formula & space group & case & method & Seebeck coefficient S at T = 600 K and doping concentration 1e+18 cm⁻³ [μV/K] & Seebeck coefficient S at T = 600 K and doping concentration 1e+19 cm⁻³ [μV/K] & Seebeck coefficient S at T = 600 K and doping concentration 1e+20 cm⁻³ [μV/K] & Seebeck coefficient S at T = 600 K and doping concentration 1e+21 cm⁻³ [μV/K] \\
\hline
Sn$_3$O$_4$ & Pbam & conduction-band electrons & HSE06 + spin-orbit coupling & -685 & -487 & -289 & -100 \\